First-principles data

According to PBEsol, La2Cu [P-3m1] has a lowest optical phonon at the zone centre (negative if imaginary) of 53.10 cm⁻¹.
At the HSE06 level, Cd2MnS3 [P63mc] (biaxial ε∥ = +1%, (11-20) plane) (remark: not the ground state) shows a lowest optical phonon at the zone centre (negative if imaginary) of 27.64 cm⁻¹.
According to PBEsol, YRhIn2 [Cmcm] (+1.6% equibiaxial strain in (100), other strain components zero) has a lowest optical phonon at the zone centre (negative if imaginary) of 77.65 cm⁻¹.
At the PBEsol level, SrIr3Ga2 [P6/mmm] shows a lowest optical phonon at the zone centre (negative if imaginary) of -88.92 cm⁻¹.
According to PBEsol, LaNiZnGe2 [I-4m2] has a lowest optical phonon at the zone centre (negative if imaginary) of 43.46 cm⁻¹, a resistivity from phonons at 300 K (in the basal plane) of 22.30 μΩ cm, a resistivity from phonons at 300 K (along c) of 29.30 μΩ cm, an electron-phonon coupling constant λ of 0.301 and an electrons' mean free path at 300 K of 8.921 nm.
According to PBEsol, WFe3Si2 [P4/mmm] has a lowest optical phonon at the zone centre (negative if imaginary) of 126.9 cm⁻¹.
According to PET-OMat-S (machine-learned potential), PtNi3 [R-3m] (applied [1-100]–[0001] shear of +4.5%) has a lowest optical phonon at the zone centre (negative if imaginary) of 63.13 cm⁻¹.
At the BEEF-vdW level, YPtPdIn [F-43m] shows a lowest optical phonon at the zone centre (negative if imaginary) of 69.94 cm⁻¹.